First-principles data

Formula; Space group; Theory; Remark; Result; observed
O9 P2 Pb2 V1; P2₁/c; r²SCAN+U; -; "theoretical lowest direct bandgap 2.24 eV; theoretical band gap in the presence of spin-orbit coupling 2.22 eV"; -
Mo1 N2 Zn1; P6₃mc; HSE06; -; theoretical lowest direct bandgap 2.07 eV; -
tricalcium dinitride; Ia3̄; GW (G0W0@r²SCAN); -; "theoretical lowest direct bandgap 2.24 eV; quasiparticle weight at the valence band maximum 0.72; QP weight at the CBM 0.79"; band gap = 1.55 eV (α, anti-bixbyite)
Ca2 In1 O6 Rh1; P2₁/c; HSE06; -; theoretical lowest direct bandgap 1.41 eV; -
La2 O5 Sb1; Pc; r²SCAN+rVV10; -; theoretical lowest direct bandgap 2.72 eV; -
Ag2ZnF8; P21/c; HSE06; -; "theoretical lowest direct bandgap 2.98 eV; theoretical band gap in the presence of spin-orbit coupling 2.92 eV"; -
Ag2 Cl8 Cs1 Sn1; P1̄; HSE06; -; "theoretical lowest direct bandgap 0.74 eV; theoretical band gap in the presence of spin-orbit coupling 0.71 eV"; -
Pd1 Te2 Th1; P3m1; HSE06; -; "theoretical lowest direct bandgap 1.87 eV; theoretical band gap in the presence of spin-orbit coupling 1.19 eV; theoretical lowest direct bandgap including spin-orbit interaction 1.83 eV"; -
palladium(IV) oxide; Pnma; HSE06; -; theoretical lowest direct bandgap 2.38 eV; -
Bi2 Fr2 Ra1 Sr1; P4̄m2; r²SCAN+rVV10; -; theoretical lowest direct bandgap 0.62 eV; -
silicon monotelluride; C2; r²SCAN+rVV10; -; "theoretical lowest direct bandgap 0.86 eV; theoretical band gap in the presence of spin-orbit coupling 0.52 eV"; SiTe (amorphous): optical gap = 1.24 eV (mobility edge to mobility edge transition, pump-probe reflectivity)
Ba2PrSbO6; R-3; HSE06; 4f levels left out; "theoretical lowest direct bandgap 5.81 eV; theoretical band gap in the presence of spin-orbit coupling 5.71 eV; theoretical lowest direct bandgap including spin-orbit interaction 5.81 eV"; -
Mg8PbBi6; R-3; r²SCAN+rVV10; -; "theoretical lowest direct bandgap 0.87 eV; theoretical band gap in the presence of spin-orbit coupling 0.16 eV"; -
MnAl2TeO8; Cmmm; HSE06; -; "theoretical lowest direct bandgap 3.01 eV; theoretical band gap in the presence of spin-orbit coupling 2.95 eV"; -
Ag2 F8 Sr1 Zn1; P1̄; r2SCAN; -; theoretical lowest direct bandgap 1.13 eV; -
Bi1 F1 Mg1 Sr1; P4/nmm; HSE06; -; "theoretical lowest direct bandgap 1.40 eV; theoretical band gap in the presence of spin-orbit coupling 0.78 eV; theoretical lowest direct bandgap including spin-orbit interaction 0.80 eV"; -